Within G0W0@PBEsol, MgPdBi (F-43m) (start: PBEsol) is found to have a τ<sub>e</sub> at 2 eV (G₀W₀, PBEsol starting point) of 13.4 fs, a hot-electron inelastic scattering length at 2 eV by G0W0 starting from PBEsol of 8.9 nm, a G0W0/PBEsol hot-hole lifetime at 2 eV of 6.8 fs, a hole inelastic mean free path at 2 eV (G0W0 on top of PBEsol) of 3.3 nm and a hot-electron inelastic scattering length at 5 eV by G0W0 starting from PBEsol of 2.5 nm.
Within G0W0@PBEsol, Ca2Si3 (Cmcm) (start: PBEsol) is found to have a τ<sub>e</sub> at 2 eV (G₀W₀, PBEsol starting point) of 5.2 fs, a hot-electron inelastic scattering length at 2 eV by G0W0 starting from PBEsol of 2.5 nm, a G0W0/PBEsol hot-hole lifetime at 2 eV of 6.4 fs, a hole inelastic mean free path at 2 eV (G0W0 on top of PBEsol) of 1.9 nm and a hot-electron inelastic scattering length at 5 eV by G0W0 starting from PBEsol of 0.52 nm.